Simulation summary

| Formula | Symmetry | System | Theory | Remark | Result |
|---|---|---|---|---|---|
| Li$_{2}$MnSiSe$_{4}$ | #82 | - | DFT (r2SCAN) | doubtful | mean electron effective mass 2.37 m_e |
| β-Si3N4 | P63/m | vacancy of Si next to interstitial O | PBE0 | v_Si–O_i(-2) can rearrange into a lower defect; v_Si–O_i can rearrange into a lower defect; v_Si can rearrange into a lower defect | binding energy (positive if they attract) (v_Si(-2) + O_i(0) → v_Si–O_i(-2)) 1.59 eV |
| Ru$_{4}$Ga$_{3}$Sn | #123 | - | DFT (r2SCAN) | - | absorption of a small sphere in water (400 to 700 nm) 15 μm²/μm³; absorption of a small sphere in water (700 to 1350 nm) 13 μm²/μm³ |
| YPtSb (100) | #216 | - | DFT-PBEsol | may be polar | surface energy 1.38 J/m2 |
| NbVFe | #38 | - | DFT (r2SCAN) | - | electrons per atom (filled shells, Nb 4d) 4.3; band centre from the Fermi level (filled shells, Nb 4d) -1.91 eV; electrons per atom (filled shells, V 3d) 4.0; band centre from the Fermi level (filled shells, V 3d) -1.69 eV; electrons per atom (filled shells, Fe 3d) 6.7; band centre from the Fermi level (filled shells, Fe 3d) -2.60 eV |
| ZnTeSe (Se fraction 0.889) | #216 | configurationally random alloy | r2SCAN+rVV10 | - | formation energy -0.79 eV/atom |
| CoC8O4F4·4H2O | P-1 | (1-10) surface, ending in H over OH, half a plane of O, H and F | r2SCAN+U+rVV10 | - | tensile surface stress averaged over directions 0.1 N/m |
| collinsite (Ca$_{2}$Mg(PO$_{4}$)$_{2}$·2H$_{2}$O) | - | - | DFT (r2SCAN) | - | rms displacement at 298 K (Ca, a) 0.084 Å; rms displacement at 298 K (Ca, b) 0.084 Å; rms displacement at 298 K (Ca, c) 0.098 Å; rms displacement at 298 K (Mg, a) 0.082 Å; rms displacement at 298 K (Mg, b) 0.080 Å; rms displacement at 298 K (Mg, c) 0.078 Å |
| In$_{5}$SnBi$_{4}$ | #123 | - | r2SCAN+rVV10 | - | formation energy 0.09 eV/atom |
| Hf$_{2}$PtNiGe$_{2}$ | #160 | - | SCAN+rVV10 | - | calculated smallest direct gap 1.492 eV |
| Ge$_{4}$SSe$_{3}$ | #166 | - | DFT-PBEsol | - | lowest optical phonon at the zone centre (negative if imaginary) -81.54 cm⁻¹ |
| TaW2ReS8 | Amm2 | - | r2SCAN with independent particles and HSE06's gap, where absorption reaches 1 per μm | by direct transitions alone, 0.77 eV above the indirect gap | photon energy at which absorption reaches 1 per μm 2.27 eV |
| PNO | I212121 | -0.8% uniaxial strain along [100] | r2SCAN+D4 | without LO-TO splitting | highest zone-center phonon frequency 1276 cm-1 |
| indium(001) on top of lanthanum oxysulfide (01$\bar{1}$1) | - | - | r2SCAN+rVV10 with HSE06 band edges | this method failed a lab check: a barrier's change between two metals on one substrate | electron barrier 1.37 eV; hole barrier 2.72 eV |
| AgCoO$_{2}$ | #194 | H at an interstitial site, in the growth environment that most promotes this defect | r2SCAN with HSE06 band edges | further charges may be stable | formation energy with Fermi level in mid gap 1.75 eV |
| Ti$_{8}$MoBi$_{2}$ | #12 | - | DFT (r2SCAN) | - | plasma frequency 1.35 eV; rms Fermi velocity 1.50 ×10⁵ m/s; resistivity times mean free path 43.9 ×10⁻¹⁶ Ω m²; lowest plasma frequency 1.30 eV; highest plasma frequency 1.39 eV; resistivity times mean free path along best axis 41.1 ×10⁻¹⁶ Ω m² |
| C$_{14}$H$_{13}$AgF$_{6}$N$_{5}$P | #2 | - | r2SCAN+rVV10 | - | shear modulus 4.7 GPa; Young's modulus 12.9 GPa; Poisson ratio 0.38; density 2.05 g/cm³; hydrostatic bulk modulus 15.4 GPa; universal anisotropy index 9.0 |
| Cu4InGaAl2S8 | Amm2 | -2% uniaxial strain along [100] | DFT (r2SCAN) | - | lattice constant a 7.387 Å; lattice constant b 7.532 Å; lattice constant c 10.87 Å; density 4.115 g/cm³; mean distance to the nearest neighbour 2.284 Å; shortest distance from In to its first shell of neighbours 2.454 Å |
| Er$_{2}$Sn$_{2}$O$_{7}$ | #227 | - | DFT (r2SCAN) | - | electron Frohlich coupling 1.85; electron polaron binding 110 meV; electron polaron mass 0.50 m_e; hole Frohlich coupling 4.00; hole polaron binding 246 meV; hole polaron mass 5.1 m_e |
| CaCu$_{3}$Al$_{2}$ (11$\bar{2}$1) | #191 | - | DFT (r2SCAN) | - | surface energy 1.23 J/m2 |
| Sr$_{4}$CaS$_{5}$ | #139 | - | r2SCAN+rVV10 | - | isochoric specific heat at 298 K 0.426 J/(g K) |
| CuHTe | #2 | - | r2SCAN+rVV10 | - | states at the Fermi level 0.22 per eV per atom |
| ZnInSbSe | #160 | - | r2SCAN+rVV10 | - | shear modulus 22 GPa; Young's modulus 58 GPa |
| Ca5LaPt6 | Cmmm | - | DFT (r2SCAN) | - | permittivity at 633 nm (ε1) -12; permittivity at 633 nm (ε2) 19 |
| Fr4TlBr5 | I4 | - | r2SCAN+rVV10 | - | electrons per atom (filled shells, Tl 6s) 2.0; band centre from the valence band top (filled shells, Tl 6s) -3.33 eV; electrons per atom (filled shells, Tl 6p) 0.8; electrons per atom (filled shells, Br 4p) 5.7; band centre from the valence band top (filled shells, Br 4p) -0.95 eV |
| CsTlGeS$_{3}$ | #2 | - | r2SCAN+rVV10 | - | nearest neighbours (Ge–S) 2.17 Å; nearest neighbours (Tl–S) 2.94 Å; nearest neighbours (Cs–S) 3.47 Å |
| Zr$_{2}$CS$_{2}$ | #164 | - | DFT (r2SCAN) | - | density 4.48 g/cm³; cohesive energy 6.36 eV/atom; states at Fermi level 0.158 per eV per atom |
| Nb2C | P-3m1 | - | DFT (LDA) | - | lowest optical phonon at the zone centre (negative if imaginary) 154.2 cm⁻¹ |
| Ra$_{3}$CoTa$_{2}$O$_{9}$ | #164 | - | r2SCAN+U | - | electrons per atom (filled shells, Co 3d) 7.2; band centre from the valence band top (filled shells, Co 3d) -2.59 eV; electrons per atom (filled shells, Ta 5d) 2.5; band centre from the valence band top (filled shells, Ta 5d) -3.47 eV; electrons per atom (filled shells, O 2p) 5.1; band centre from the valence band top (filled shells, O 2p) -2.14 eV |
| ScMg$_{8}$Au$_{6}$ | #148 | - | DFT (r2SCAN) | - | colour CIELAB (L*) 83; colour CIELAB (a*) -3; colour CIELAB (b*) -3; colour CIELAB (C*) 4 |
| Li$_{3}$TaO$_{4}$ | #13 | free holes | r2SCAN + SOC | - | Seebeck coefficient at 300 K (doping 1e+18 per cm³) 698 μV/K; Seebeck coefficient at 300 K (doping 1e+19 per cm³) 500 μV/K; Seebeck coefficient at 300 K (doping 1e+20 per cm³) 306 μV/K; Seebeck coefficient at 300 K (doping 1e+21 per cm³) 139 μV/K |
| NdHo$_{3}$S$_{6}$ | #11 | - | DFT (r2SCAN) | - | volume 23.4 Å³/atom |